Crystal & Symmetry & System & Functional & Result & experimental value \\
\hline
Ag3PSe4 & Pmn21 & - & r²SCAN & constant-volume heat capacity at 50 K 94.4 J/(mol K); constant-volume heat capacity at 100 K 144.0 J/(mol K); constant-volume heat capacity at 200 K 177.6 J/(mol K); constant-volume heat capacity at 298 K 188.8 J/(mol K); constant-volume heat capacity at 600 K 196.8 J/(mol K); constant-volume heat capacity at 1000 K 198.4 J/(mol K) & - \\
La4AsTe7 & P-4m2, tetragonal & - & r2SCAN+rVV10 & formation energy relative to the convex hull 12 meV atom⁻¹; cohesive energy 4.73 eV atom⁻¹; Fermi-level density of states 0.15 per eV per atom; Sommerfeld parameter γ from the bare DOS at E_F 4.2 mJ/(mol K²); ρ 6.83 g/cm³; heat of formation with spin-orbit effects included -1.598 eV atom⁻¹ & - \\
hexagonal GeO2 & - & - & GGA-PBEsol & lowest zone-centre optic mode frequency (negative when imaginary) 120.0 cm^-1; CTE perpendicular to c at 300 K 12.71 ppm/K; thermodynamic Grüneisen parameter γ_th at 300 K 0.449; heat capacity at constant pressure (300 K) 53.64 J/(mol K); S_298.15 59.13 J/(mol K) & heat capacity 52.1 J/(mol K) (hexagonal), standard entropy 55.27 J/(mol K) (trigonal, C8 type, 298 K); GeO2 (phase not stated): linear thermal expansion coefficient 6 10⁻⁶/K (in the basal plane, 300 K); GeO2 (rutile, P42/mnm): Grüneisen parameter 1.166 (293 K, thermal, from Hill average bulk modulus, ultrasonic pulse) \\
Sc5AlN6 & P2/m, monoclinic & - & GGA-PBEsol & lowest zone-centre optic mode frequency (negative when imaginary) 177.1 cm^-1; α_V/3 (300 K) 8.292 ppm/K; thermodynamic Grüneisen parameter γ_th at 300 K 1.869; heat capacity at constant pressure (300 K) 227.6 J/(mol K); S_298.15 181.1 J/(mol K) & - \\
Sr3TaAs3O & Pnma, orthorhombic & - & r2SCAN, harmonic, at constant volume & harmonic heat capacity C_V at 298 K (r2SCAN) 184.8 J/(mol K) & - \\
TiTa2W4 & C2/m, monoclinic & - & PBEsol+DMFT & Sommerfeld coefficient γ 13.489 mJ/(mol K²) & - \\
SrGa4S7 & Pmn21, orthorhombic & - & r²SCAN & constant-volume heat capacity at 50 K 78 J/(mol K); constant-volume heat capacity at 100 K 156 J/(mol K); constant-volume heat capacity at 200 K 239 J/(mol K); constant-volume heat capacity at 298 K 268 J/(mol K); constant-volume heat capacity at 600 K 290 J/(mol K); constant-volume heat capacity at 1000 K 296 J/(mol K) & - \\
La2MnAlO6 & P4/mmm, tetragonal & - & r2SCAN+U & formation energy relative to the convex hull 46 meV atom⁻¹; Fermi-level density of states 0.08 per eV per atom; Sommerfeld parameter γ from the bare DOS at E_F 1.8 mJ/(mol K²); ρ 6.63 g/cm³ & - \\
Ti3Rh2Au3 & P-62m, hexagonal & - & r²SCAN & formation energy relative to the convex hull 30 meV atom⁻¹; cohesive energy 5.01 eV atom⁻¹; Fermi-level density of states 0.73 per eV per atom; Sommerfeld parameter γ from the bare DOS at E_F 13.84 mJ/(mol K²); ρ 12.13 g/cm³; heat of formation with spin-orbit effects included -0.633 eV atom⁻¹ & - \\
Mg2Co6C & Fm-3m, cubic & - & r²SCAN & formation energy relative to the convex hull 160 meV atom⁻¹; cohesive energy 4.22 eV atom⁻¹; Fermi-level density of states 0.57 per eV per atom; Sommerfeld parameter γ from the bare DOS at E_F 12.15 mJ/(mol K²); ρ 6.79 g/cm³ & - \\
Ba2Ir4In13 & Cmc21, orthorhombic & - & r²SCAN & formation energy relative to the convex hull 0.0 meV atom⁻¹; cohesive energy 3.78 eV atom⁻¹; Fermi-level density of states 0.29 per eV per atom; Sommerfeld parameter γ from the bare DOS at E_F 12.9 mJ/(mol K²); ρ 9.30 g/cm³; heat of formation with spin-orbit effects included -0.422 eV atom⁻¹ & - \\
PrCo4B & P6/mmm, hexagonal & - & r²SCAN & formation energy relative to the convex hull 94 meV atom⁻¹; Fermi-level density of states 0.52 per eV per atom; Sommerfeld parameter γ from the bare DOS at E_F 7.32 mJ/(mol K²); ρ 8.31 g/cm³; total moment (4f moments not included) 4.41 μB per formula unit & - \\
Ca2YAgSe4 & P2/m, monoclinic & - & r2SCAN+rVV10 & 50 K vibrational entropy 50.4 J/(mol K); 100 K vibrational entropy 129.6 J/(mol K); 200 K vibrational entropy 245.6 J/(mol K); 298 K vibrational entropy 320.8 J/(mol K); 600 K vibrational entropy 457.6 J/(mol K); 1000 K vibrational entropy 558.4 J/(mol K) & - \\
Fe2IrAl3 & P4/mmm, tetragonal & - & r²SCAN & formation energy relative to the convex hull 84 meV atom⁻¹; cohesive energy 5.01 eV atom⁻¹; Fermi-level density of states 0.41 per eV per atom; Sommerfeld parameter γ from the bare DOS at E_F 5.82 mJ/(mol K²); ρ 8.25 g/cm³; heat of formation with spin-orbit effects included -0.460 eV atom⁻¹ & - \\
V2Co2Rh & P4/mbm, tetragonal & - & r²SCAN & formation energy relative to the convex hull 107 meV atom⁻¹; cohesive energy 4.98 eV atom⁻¹; Fermi-level density of states 0.66 per eV per atom; Sommerfeld parameter γ from the bare DOS at E_F 7.75 mJ/(mol K²); ρ 8.90 g/cm³ & - \\
ZrNbMn2 & Fm-3m & (110) surface, 6.5 Å film & PBEsol+DMFT & Sommerfeld coefficient γ 61.36 mJ/(mol K²) & - \\
TaNb14W & Cmmm, orthorhombic & - & r²SCAN & formation energy relative to the convex hull 12 meV atom⁻¹; cohesive energy 6.62 eV atom⁻¹; Fermi-level density of states 1.28 per eV per atom; Sommerfeld parameter γ from the bare DOS at E_F 48.2 mJ/(mol K²); ρ 9.68 g/cm³; heat of formation with spin-orbit effects included 0.000 eV atom⁻¹ & - \\
Hg3Ga2S6 & R3, rhombohedral & - & r2SCAN+rVV10, quasi-harmonic to first order, at constant pressure, with the electrons' part, if any & C_P (r²SCAN, T = 300 K) 253 J/(mol K) & - \\
KPt3O6 & Cmmm & - & r²SCAN & formation energy relative to the convex hull 43 meV atom⁻¹; cohesive energy 4.29 eV atom⁻¹; Fermi-level density of states 0.15 per eV per atom; Sommerfeld parameter γ from the bare DOS at E_F 3.5 mJ/(mol K²); ρ 9.84 g/cm³; heat of formation with spin-orbit effects included -0.818 eV atom⁻¹ & - \\
Ba2Pd4Si3 & Cmce, orthorhombic & - & r²SCAN & formation energy relative to the convex hull 213 meV atom⁻¹; cohesive energy 4.39 eV atom⁻¹; Fermi-level density of states 0.45 per eV per atom; Sommerfeld parameter γ from the bare DOS at E_F 9.45 mJ/(mol K²); ρ 7.18 g/cm³ & - \\
MgIr6Al5 & Immm, orthorhombic & - & r²SCAN & formation energy relative to the convex hull 0.0 meV atom⁻¹; cohesive energy 6.19 eV atom⁻¹; Fermi-level density of states 0.10 per eV per atom; Sommerfeld parameter γ from the bare DOS at E_F 3.0 mJ/(mol K²); ρ 13.43 g/cm³; heat of formation with spin-orbit effects included -0.965 eV atom⁻¹ & - \\
V4Al2CN & P-3m1 & - & r²SCAN & formation energy relative to the convex hull 20 meV atom⁻¹; cohesive energy 5.52 eV atom⁻¹; Fermi-level density of states 0.56 per eV per atom; Sommerfeld parameter γ from the bare DOS at E_F 10.56 mJ/(mol K²); ρ 5.05 g/cm³ & - \\
YZnGa & P63/mmc & - & r²SCAN & formation energy relative to the convex hull 24 meV atom⁻¹; cohesive energy 3.46 eV atom⁻¹; Fermi-level density of states 0.39 per eV per atom; Sommerfeld parameter γ from the bare DOS at E_F 2.73 mJ/(mol K²); ρ 6.17 g/cm³ & - \\
CaCd2As2 & P-3m1, trigonal & - & r²SCAN & 50 K vibrational entropy 29.5 J/(mol K); 100 K vibrational entropy 80.5 J/(mol K); 200 K vibrational entropy 154.5 J/(mol K); 298 K vibrational entropy 201.5 J/(mol K); 600 K vibrational entropy 287.0 J/(mol K); 1000 K vibrational entropy 350.5 J/(mol K) & - \\